{"formula": "Au2Pd3Sr", "sg": "P6/mmm", "xc": "r2SCAN meta-GGA", "convex hull distance ΔE_hull [meV/atom]": 0.0, "E_coh [eV/atom]": 4.01, "density of states at the Fermi energy [per eV per atom]": 0.46, "γ_bare [mJ/(mol K²)]": 6.54, "volumetric mass density [g cm⁻³]": 11.27, "spin-orbit-corrected formation energy per atom [eV/atom]": -0.519}
{"formula": "Pt2Pd5Fe", "sg": "Pbam", "xc": "r2SCAN meta-GGA", "convex hull distance ΔE_hull [meV/atom]": 8, "E_coh [eV/atom]": 4.71, "density of states at the Fermi energy [per eV per atom]": 0.86, "γ_bare [mJ/(mol K²)]": 16.24, "volumetric mass density [g cm⁻³]": 13.77, "spin-orbit-corrected formation energy per atom [eV/atom]": -0.135}
{"formula": "RhSi64", "sg": "P-43m", "xc": "r2SCAN meta-GGA", "convex hull distance ΔE_hull [meV/atom]": 42, "E_coh [eV/atom]": 4.66, "density of states at the Fermi energy [per eV per atom]": 0.11, "γ_bare [mJ/(mol K²)]": 17.6, "volumetric mass density [g cm⁻³]": 2.44}
{"formula": "Ga2Ba6NF", "sg": "Fm-3m", "xc": "r²SCAN+rVV10", "convex hull distance ΔE_hull [meV/atom]": 32, "E_coh [eV/atom]": 3.51, "density of states at the Fermi energy [per eV per atom]": 0.59, "γ_bare [mJ/(mol K²)]": 14.0, "volumetric mass density [g cm⁻³]": 5.07}
{"formula": "Ga3IrCo2Hf3", "sg": "P-62m", "xc": "r2SCAN meta-GGA", "convex hull distance ΔE_hull [meV/atom]": 36, "E_coh [eV/atom]": 5.52, "density of states at the Fermi energy [per eV per atom]": 0.67, "γ_bare [mJ/(mol K²)]": 14.22, "volumetric mass density [g cm⁻³]": 12.39, "spin-orbit-corrected formation energy per atom [eV/atom]": -0.616}
{"formula": "ZnRhMg", "sg": "Amm2", "xc": "r2SCAN meta-GGA", "convex hull distance ΔE_hull [meV/atom]": 0.0, "E_coh [eV/atom]": 3.32, "density of states at the Fermi energy [per eV per atom]": 0.24, "γ_bare [mJ/(mol K²)]": 1.68, "volumetric mass density [g cm⁻³]": 7.31}
{"formula": "V3Nb2B6", "sg": "Cmmm", "xc": "r2SCAN meta-GGA", "convex hull distance ΔE_hull [meV/atom]": 61, "E_coh [eV/atom]": 6.64, "density of states at the Fermi energy [per eV per atom]": 0.35, "γ_bare [mJ/(mol K²)]": 9.1, "volumetric mass density [g cm⁻³]": 6.35}
{"formula": "AlCuSc3", "sg": "Cmcm", "xc": "r2SCAN meta-GGA", "convex hull distance ΔE_hull [meV/atom]": 74, "E_coh [eV/atom]": 4.17, "density of states at the Fermi energy [per eV per atom]": 0.68, "γ_bare [mJ/(mol K²)]": 8.00, "volumetric mass density [g cm⁻³]": 3.78}
{"formula": "Ga3AuSc6", "sg": "P21/m", "xc": "r2SCAN meta-GGA", "convex hull distance ΔE_hull [meV/atom]": 95, "E_coh [eV/atom]": 4.19, "density of states at the Fermi energy [per eV per atom]": 0.60, "γ_bare [mJ/(mol K²)]": 14.1, "volumetric mass density [g cm⁻³]": 5.54, "spin-orbit-corrected formation energy per atom [eV/atom]": -0.592}
{"formula": "D019 YMg3", "sg": "P63/mmc", "xc": "r2SCAN meta-GGA", "convex hull distance ΔE_hull [meV/atom]": 9, "E_coh [eV/atom]": 2.40, "density of states at the Fermi energy [per eV per atom]": 0.77, "γ_bare [mJ/(mol K²)]": 7.24, "volumetric mass density [g cm⁻³]": 2.68}
{"formula": "AlNi4Y", "sg": "F-43m", "experiment": "AlNi4Y (Haucke compound, P6/mmm): Sommerfeld coefficient 11.82 mJ/(mol K²) (polycrystal, low-temperature calorimetry)", "xc": "r2SCAN meta-GGA", "convex hull distance ΔE_hull [meV/atom]": 94, "E_coh [eV/atom]": 4.79, "density of states at the Fermi energy [per eV per atom]": 0.69, "γ_bare [mJ/(mol K²)]": 9.78, "volumetric mass density [g cm⁻³]": 7.20}
{"formula": "AuCuBa2", "sg": "Pmc21", "xc": "r2SCAN meta-GGA", "convex hull distance ΔE_hull [meV/atom]": 33, "E_coh [eV/atom]": 3.24, "density of states at the Fermi energy [per eV per atom]": 0.62, "γ_bare [mJ/(mol K²)]": 5.88, "volumetric mass density [g cm⁻³]": 6.76, "spin-orbit-corrected formation energy per atom [eV/atom]": -0.392}
{"formula": "Sr2BaAsN", "sg": "P4/mmm", "xc": "r²SCAN+rVV10", "convex hull distance ΔE_hull [meV/atom]": 70, "E_coh [eV/atom]": 3.84, "density of states at the Fermi energy [per eV per atom]": 0.01, "γ_bare [mJ/(mol K²)]": 0.10, "volumetric mass density [g cm⁻³]": 4.79}
{"formula": "NbMo3Fe8", "sg": "P3m1", "xc": "r2SCAN meta-GGA", "convex hull distance ΔE_hull [meV/atom]": 120, "E_coh [eV/atom]": 4.96, "density of states at the Fermi energy [per eV per atom]": 0.60, "γ_bare [mJ/(mol K²)]": 16.9, "volumetric mass density [g cm⁻³]": 8.65}
{"formula": "CuNi", "sg": "I41/amd", "xc": "r2SCAN meta-GGA", "convex hull distance ΔE_hull [meV/atom]": 62, "E_coh [eV/atom]": 4.21, "density of states at the Fermi energy [per eV per atom]": 1.07, "γ_bare [mJ/(mol K²)]": 5.06, "volumetric mass density [g cm⁻³]": 9.29}
{"formula": "RhPd2Te6", "sg": "P-31m", "xc": "r²SCAN+rVV10", "convex hull distance ΔE_hull [meV/atom]": 0.0, "E_coh [eV/atom]": 3.70, "density of states at the Fermi energy [per eV per atom]": 0.32, "γ_bare [mJ/(mol K²)]": 6.84, "volumetric mass density [g cm⁻³]": 8.21, "spin-orbit-corrected formation energy per atom [eV/atom]": -0.391}
{"formula": "Bi2Ir", "sg": "P21/c", "xc": "r²SCAN+rVV10", "convex hull distance ΔE_hull [meV/atom]": 0.0, "E_coh [eV/atom]": 4.29, "density of states at the Fermi energy [per eV per atom]": 0.07, "γ_bare [mJ/(mol K²)]": 0.51, "volumetric mass density [g cm⁻³]": 13.68, "spin-orbit-corrected formation energy per atom [eV/atom]": 0.013}
{"formula": "ZnCuFe", "sg": "I4mm", "xc": "r2SCAN meta-GGA", "convex hull distance ΔE_hull [meV/atom]": 91, "E_coh [eV/atom]": 3.33, "density of states at the Fermi energy [per eV per atom]": 0.44, "γ_bare [mJ/(mol K²)]": 3.09, "volumetric mass density [g cm⁻³]": 8.32}
{"formula": "ZnAu6Cu5", "sg": "P2/m", "xc": "r2SCAN meta-GGA", "convex hull distance ΔE_hull [meV/atom]": 0.0, "E_coh [eV/atom]": 3.54, "density of states at the Fermi energy [per eV per atom]": 0.29, "γ_bare [mJ/(mol K²)]": 8.2, "volumetric mass density [g cm⁻³]": 14.73, "spin-orbit-corrected formation energy per atom [eV/atom]": -0.101}
{"formula": "AlCrW2", "sg": "Immm", "xc": "r2SCAN meta-GGA", "convex hull distance ΔE_hull [meV/atom]": 104, "E_coh [eV/atom]": 5.76, "density of states at the Fermi energy [per eV per atom]": 0.26, "γ_bare [mJ/(mol K²)]": 2.48, "volumetric mass density [g cm⁻³]": 12.61, "spin-orbit-corrected formation energy per atom [eV/atom]": -0.001}
{"formula": "Al6Ru5Mn", "sg": "Immm", "xc": "r2SCAN meta-GGA", "convex hull distance ΔE_hull [meV/atom]": 0.0, "E_coh [eV/atom]": 5.42, "density of states at the Fermi energy [per eV per atom]": 0.28, "γ_bare [mJ/(mol K²)]": 7.8, "volumetric mass density [g cm⁻³]": 7.46}
{"formula": "Ga3RuCa3Ge2", "sg": "P-62m", "xc": "r2SCAN meta-GGA", "convex hull distance ΔE_hull [meV/atom]": 116, "E_coh [eV/atom]": 3.72, "density of states at the Fermi energy [per eV per atom]": 0.61, "γ_bare [mJ/(mol K²)]": 12.96, "volumetric mass density [g cm⁻³]": 5.31}
{"formula": "Fe6RhIr", "sg": "P4/mmm", "xc": "r2SCAN meta-GGA", "convex hull distance ΔE_hull [meV/atom]": 13, "E_coh [eV/atom]": 5.22, "density of states at the Fermi energy [per eV per atom]": 0.29, "γ_bare [mJ/(mol K²)]": 5.44, "volumetric mass density [g cm⁻³]": 10.33, "spin-orbit-corrected formation energy per atom [eV/atom]": -0.150}
{"formula": "AuNiCa2N", "sg": "P4/mmm", "xc": "r2SCAN meta-GGA", "convex hull distance ΔE_hull [meV/atom]": 23, "E_coh [eV/atom]": 4.18, "density of states at the Fermi energy [per eV per atom]": 0.39, "γ_bare [mJ/(mol K²)]": 4.60, "volumetric mass density [g cm⁻³]": 6.50}
{"formula": "ReCe2N3", "sg": "Immm", "xc": "r2SCAN meta-GGA", "convex hull distance ΔE_hull [meV/atom]": 0.0, "E_coh [eV/atom]": 6.30, "density of states at the Fermi energy [per eV per atom]": 0.56, "γ_bare [mJ/(mol K²)]": 7.92, "volumetric mass density [g cm⁻³]": 10, "spin-orbit-corrected formation energy per atom [eV/atom]": -1.327}
{"formula": "Pd5Ti3", "sg": "P4/mmm", "xc": "r2SCAN meta-GGA", "convex hull distance ΔE_hull [meV/atom]": 0.0, "E_coh [eV/atom]": 4.95, "density of states at the Fermi energy [per eV per atom]": 0.57, "γ_bare [mJ/(mol K²)]": 10.72, "volumetric mass density [g cm⁻³]": 9.13}
{"formula": "ZnIrTi2", "sg": "P4/mmm", "xc": "r2SCAN meta-GGA", "convex hull distance ΔE_hull [meV/atom]": 57, "E_coh [eV/atom]": 5.07, "density of states at the Fermi energy [per eV per atom]": 0.73, "γ_bare [mJ/(mol K²)]": 6.88, "volumetric mass density [g cm⁻³]": 9.78, "spin-orbit-corrected formation energy per atom [eV/atom]": -0.583}
{"formula": "Pt4U3", "sg": "R-3", "xc": "r2SCAN meta-GGA", "convex hull distance ΔE_hull [meV/atom]": 18, "E_coh [eV/atom]": 6.47, "density of states at the Fermi energy [per eV per atom]": 1.33, "γ_bare [mJ/(mol K²)]": 21.91, "volumetric mass density [g cm⁻³]": 16.72, "spin-orbit-corrected formation energy per atom [eV/atom]": -0.873}
{"formula": "Ru3NiY4", "sg": "I4/mmm", "xc": "r2SCAN meta-GGA", "convex hull distance ΔE_hull [meV/atom]": 14, "E_coh [eV/atom]": 5.33, "density of states at the Fermi energy [per eV per atom]": 0.50, "γ_bare [mJ/(mol K²)]": 9.36, "volumetric mass density [g cm⁻³]": 7.65}
{"formula": "SnRu2P", "sg": "Pmmn", "xc": "r2SCAN meta-GGA", "convex hull distance ΔE_hull [meV/atom]": 0.0, "E_coh [eV/atom]": 5.26, "density of states at the Fermi energy [per eV per atom]": 0.51, "γ_bare [mJ/(mol K²)]": 4.84, "volumetric mass density [g cm⁻³]": 9.05, "spin-orbit-corrected formation energy per atom [eV/atom]": -0.444}
{"formula": "Sn2AuPd6", "sg": "C2/m", "xc": "r2SCAN meta-GGA", "convex hull distance ΔE_hull [meV/atom]": 58, "E_coh [eV/atom]": 4.22, "density of states at the Fermi energy [per eV per atom]": 0.35, "γ_bare [mJ/(mol K²)]": 7.38, "volumetric mass density [g cm⁻³]": 12.13, "spin-orbit-corrected formation energy per atom [eV/atom]": -0.382}
{"formula": "SnPd2La", "sg": "P63/mmc", "xc": "r2SCAN meta-GGA", "convex hull distance ΔE_hull [meV/atom]": 28, "E_coh [eV/atom]": 4.72, "density of states at the Fermi energy [per eV per atom]": 0.60, "γ_bare [mJ/(mol K²)]": 5.64, "volumetric mass density [g cm⁻³]": 8.78, "spin-orbit-corrected formation energy per atom [eV/atom]": -0.869}